- Na8CeSi6O18 [R-3m], conduction electrons: HSE06 with spin–orbit coupling (remark: The electrons are so heavy that they may hop rather than move in bands, which the calculation assumes) highest power factor over relaxation time (300 K) 0.0020 ×10¹⁰ W/(m K² s), highest power factor over relaxation time (600 K) 0.013 ×10¹⁰ W/(m K² s), highest power factor over relaxation time (900 K) 0.016 ×10¹⁰ W/(m K² s)
- BaCuAs [P-6m2], holes: r2SCAN with spin–orbit coupling (remark: The undoped crystal's own electrons and holes change the coefficient by 10 μV/K or more up to 10¹⁸ per cm³ at 300 K, up to 10¹⁹ at 600 K and up to 10²⁰ at 900 K, and the second set's often at heavier doping and lower temperature too. Those values hang on the gap, and on giving electrons and holes the same relaxation time. r2SCAN usually makes a gap too narrow. HSE06 gives these bands a gap of 0.55 eV) highest power factor over relaxation time (with a coefficient of at least 100 microvolt per K, 900 K) 31 ×10¹⁰ W/(m K² s)
- ZrSnTe4 [Cmc21], holes: r2SCAN with spin–orbit coupling (remark: The undoped crystal's own electrons and holes change the coefficient by 10 μV/K or more up to 10¹⁹ per cm³ at 600 K and up to 10²⁰ at 900 K, and the second set's often at heavier doping and lower temperature too. Those values hang on the gap, and on giving electrons and holes the same relaxation time. r2SCAN usually makes a gap too narrow. HSE06 gives these bands a gap of 0.50 eV) highest power factor over relaxation time (300 K) 2.7 ×10¹⁰ W/(m K² s), highest power factor over relaxation time (600 K) 7.1 ×10¹⁰ W/(m K² s), highest power factor over relaxation time (900 K) 13 ×10¹⁰ W/(m K² s)
- ZnC8O4F4·4H2O [P-1], holes: r2SCAN with spin–orbit coupling (remark: The holes are so heavy that they may hop rather than move in bands, which the calculation assumes) highest power factor over relaxation time (300 K) 3.7 ×10¹⁰ W/(m K² s), highest power factor over relaxation time (600 K) 3.0 ×10¹⁰ W/(m K² s), highest power factor over relaxation time (900 K) 2.9 ×10¹⁰ W/(m K² s)